First-principles data

## palladium gallium germanide (Pd₆GaGe) (space group #121)
r2SCAN meta-GGA results
volume-normalised absorption cross-section of a small spherical particle in water over 400–700 nm: 16 μm²/μm³
volume-normalised absorption cross-section of a small spherical particle in water over 700–1350 nm: 3.8 μm²/μm³

## intermetallic Sc₄Ni₅Al (space group #123)
r2SCAN meta-GGA results
volume-normalised absorption cross-section of a small spherical particle in water over 400–700 nm: 20 μm²/μm³
volume-normalised absorption cross-section of a small spherical particle in water over 700–1350 nm: 8.9 μm²/μm³